trigonal W2Mo2STe7 (P3m1, no. 156), substitutional niobium impurity at the tungsten site (next to 6 Te), 1 of 6 replaced by r²SCAN+rVV10 => theoretical gap between filled and empty levels 0.000 eV
triclinic FeAuBrCl3 (P1, no. 1) by r²SCAN+U+rVV10 => formation energy -0.62 eV per atom
rutile stannic oxide (P4_2/mnm, no. 136), substitutional gallium impurity at the tin site by r²SCAN with HSE06 band edges (remark: further charges may be stable) => transition level above valence band (0/-1) 0.95 eV, transition level below conduction band (0/-1) 1.89 eV
cubic HfCo4Ga (F-43m, no. 216) by r2SCAN => states at the Fermi level 1.44 per eV per atom
orthorhombic Ca3SiO (Imma, no. 74) by r2SCAN => gap slope with pressure -34.5 meV/GPa, theoretical gap slope with log volume 2.24 eV, theoretical least direct gap slope with log volume 2.24 eV, hydrostatic bulk modulus 64.8 GPa
orthorhombic YZn3 (Pnma, no. 62) by r2SCAN => superconducting gap 0.050 meV, London penetration depth 63 nm, coherence length 1500 nm, Sommerfeld coefficient with phonon enhancement 5.5 mJ/(K² mol of formula units), states of both spins at Fermi level 0.41 per eV per atom, plasma energy 3.8 eV
orthorhombic Ca2Ni2O5 (Pbam, no. 55) by r²SCAN+U => states at the Fermi level per eV per atom of its element (Ca 3d) 0.017, states at the Fermi level per eV per atom of its element (Ni 3d) 0.18, states at the Fermi level per eV per atom of its element (O 2p) 0.36
MAX-phase niobium gallium carbide by r2SCAN => rms displacement along one axis at 298 K (Nb) 0.055 Å, rms displacement along one axis at 298 K (Ga) 0.090 Å, rms displacement along one axis at 298 K (C) 0.064 Å
Ca2PN3 (Cmce) by HSE06 => electronic permittivity 4.51, refractive index 2.12, birefringence 0.045, reflectance below the gap 0.130, electronic polarisability 9.68 Å³ per formula unit
orthorhombic La3Au4In4 (Immm, no. 71) by r2SCAN => elastic constant (C11) 127 GPa, elastic constant (C12) 75.8 GPa, elastic constant (C13) 58.1 GPa, elastic constant (C22) 107 GPa, elastic constant (C23) 56.1 GPa, elastic constant (C33) 118 GPa
Sc4Sb2AsSe (P2/m) by r2SCAN => permittivity at 633 nm (ε1) 6.7, permittivity at 633 nm (ε2) 11
orthorhombic CuInSnS4 (Imma, no. 74) by r2SCAN => rms displacement at 298 K (Sn, a) 0.083 Å, rms displacement at 298 K (Sn, b) 0.097 Å, rms displacement at 298 K (Sn, c) 0.087 Å, rms displacement at 298 K (S, a) 0.086 Å, rms displacement at 298 K (S, b) 0.089 Å, rms displacement at 298 K (S, c) 0.087 Å
orthorhombic AgMgF3 (Pnma, no. 62) by r2SCAN => rms displacement at 298 K (F, a) 0.130 Å, rms displacement at 298 K (F, b) 0.121 Å, rms displacement at 298 K (F, c) 0.117 Å
tetragonal Sr2Ni3GaGe4 (P-4m2, no. 115) by r2SCAN => interband ε2 (3 eV) 9.1, interband ε2 (5 eV) 7.7
orthorhombic SrPd3O6 (Cmmm, no. 65) by r2SCAN => shear modulus 64 GPa, Young's modulus 170 GPa
TaN(10-11) [P-62m]/HfO2(100) [P4_2/nmc] junction by r²SCAN+rVV10 (remark: this method failed a lab check: work of separation) => work of separation 1.90 J/m²